| crystal | space group | functional | remark | result |
|---|---|---|---|---|
| Hf4Ga3Si5 | Cm, no. 8 | r2SCAN | - | unit cell volume 402.2 Å³; number of formula units Z 2; volume per atom 16.76 Å³ |
| TiS2O6 | P-3m1 | r2SCAN+D3(BJ) | - | unit cell volume (9 atoms) 120.0 Å³ |
| ZrTaCoSi2 | I-4m2, no. 119 | SevenNet-0 (machine-learned potential) | - | unit cell volume (10 atoms) 155.8 Å³ |
| Li2AlTaO5 | P4/nmm, no. 129 | r2SCAN+D4 | - | unit cell volume (18 atoms) 193.5 Å³ |
| NaMgAs | P4/nmm | r2SCANh | - | unit cell volume 136.9 Å³; number of formula units Z 2 |
| CuGaSiSe4 | I-4, no. 82 | r2SCAN | - | unit cell volume 325.9 Å³; number of atoms in the cell 14 |
| PdNiSi4 | R-3m, no. 166 | PBEsol | - | unit cell volume (hexagonal axes, 18 atoms) 260.5 Å³ |
| MnFeP2 | Pmn21, no. 31 | PET-OMat-S (machine-learned potential) | - | unit cell volume (Z = 2) 91.63 Å³ |
| RbK2Mn2F7 | I4/mmm | r2SCAN | not the ground state | unit cell volume 381.7 Å³; number of atoms in the cell 24 |
| Ce2N2Se | P-3m1, no. 164 | r2SCAN | - | unit cell volume 93.39 Å³; number of atoms in the cell 5 |
| beta-cesium chloride | - | PET-OMat-S (machine-learned potential) | - | unit cell volume 355.1 Å³; number of atoms in the cell 8 |
| Sn3SeS2 | P21/c, no. 14 | r2SCAN | - | unit cell volume (Z = 4) 637.4 Å³ |
| WPt2Ni | I4/mmm, no. 139 | AM05 | - | unit cell volume (Z = 2) 109.9 Å³ |
| Tl2CeP2S7 | P21/c, no. 14 | vdW-DF-cx | - | unit cell volume 1176 Å³; number of formula units Z 4 |
| Pt2S3Te | P3m1, no. 156 | LDA | doubtful: it relaxed to a cell whose proportions differ from the given one's by over 8% | unit cell volume 109.5 Å³; number of formula units Z 1 |
| NaYIn2Cl6 | R3 | r2SCAN | - | unit cell volume (hexagonal axes) 888.0 Å³; number of formula units Z 3 |
| NbTiMo4 | P3m1, no. 156 | BEEF-vdW | - | unit cell volume 97.07 Å³; number of formula units Z 1 |
| GaAl2P3 | C222 | PBEsol | - | unit cell volume (Z = 4) 488.6 Å³ |
| W2FePt9 | P4/mmm | PBEsol | - | unit cell volume (Z = 1) 178.4 Å³ |
| MgGeAs2 | P3m1 | PET-OMAD-S (machine-learned potential) | - | unit cell volume 100.8 Å³; number of formula units Z 1; volume per atom 25.21 Å³ |
| CsFeTiO4 | R32, no. 155 | r2SCAN+U | - | unit cell volume (hexagonal axes) 877.8 Å³; number of atoms in the cell 42 |
| CdHgZn2Te2Se2 | P2, no. 3 | MACE-MPA-0+D3(BJ) (machine-learned potential) | - | unit cell volume 229.7 Å³; number of formula units Z 1 |
| V10Ge3Si3 | Fmm2, no. 42 | r2SCAN | - | unit cell volume (64 atoms) 855.0 Å³; volume per atom 13.36 Å³ |
| rock-salt ZrN | Fm-3m | OFR2 | - | unit cell volume (8 atoms) 95.44 Å³; volume per atom 11.93 Å³ |
| Cu5CoSn2 | Pmm2, no. 25 | MACE-MPA-0 (machine-learned potential) | - | unit cell volume 112.5 Å³; number of formula units Z 1 |
| Cu3Al4 | R3m, no. 160 | PET-OMat-S (machine-learned potential) | - | unit cell volume (hexagonal axes) 296.1 Å³; number of formula units Z 3 |
| LiBa4AuC2O10 | I-42m, no. 121 | MACE-MPA-0 (machine-learned potential) | - | unit cell volume (Z = 2) 543.0 Å³ |
| InNb2AsS4 | P-3m1, no. 164 | PET-OMat-S (machine-learned potential) | - | unit cell volume 163.7 Å³; number of formula units Z 1; volume per atom 20.46 Å³ |
| germanium-IV | - | r2SCAN | - | unit cell volume 337.8 Å³; number of atoms in the cell 16; volume per atom 21.11 Å³ |
| BiScO3 (bismuth scandate) | R3c, no. 161 | PET-OMat-S (machine-learned potential) | - | unit cell volume (hexagonal axes, 30 atoms) 421.7 Å³ |
| Mg2Hg3S4Se | I-4m2, no. 119 | PBEsol | - | unit cell volume 499.8 Å³; number of formula units Z 2 |
| C16H16N2O2S2 | C2/c, no. 15 | r2SCAN+rVV10 | - | unit cell volume (152 atoms) 1528 Å³; volume per atom 10.05 Å³ |